Zn$_{2}$AlAsSe$_{2}$ (Cmc2$_{1}$), carriers: electrons by PBEsol, with the gap widened to HSE06's → electronic permittivity with the gap widened to HSE06's 6.6, static permittivity with the gap widened to HSE06's 9.4